## CaHf₂O₅ (calcium hafnium oxide) (P2₁/c)
r2SCAN results
calculated E_P at the smallest direct gap: 0.03 eV

## stannite CuZn₂GaSe₄ (I4̄2m), gap: HSE06, wavelength: 589, thickness: 500
r2SCAN results
calculated E_P at the smallest direct gap: 2.46 eV

## tin tungstate (P2/c)
r2SCAN+U results
calculated E_P at the smallest direct gap: 0.80 eV
calculated absorption onset relative to the band gap: 0.06 eV
optical birefringence at 589 nm: 0.326
n(589 nm): 2.46

## Ti4O5 (I4/m)
r2SCAN+U results
calculated E_P at the smallest direct gap: 1.23 eV
calculated absorption onset relative to the band gap: 0.46 eV
optical birefringence at 589 nm: 2.506
n(589 nm): 2.69

## MgTeBr (P2/m)
r2SCAN+rVV10 results
calculated E_P at the smallest direct gap: 0.07 eV

## Li2Ni23O24 (P2/m), gap: HSE06, wavelength: 589, thickness: 500
r2SCAN+U results
calculated E_P at the smallest direct gap: 0.00 eV

## ordered MgTe₀.₅Se₀.₅ (P3m1)
r2SCAN+rVV10 results
calculated E_P at the smallest direct gap: 1.27 eV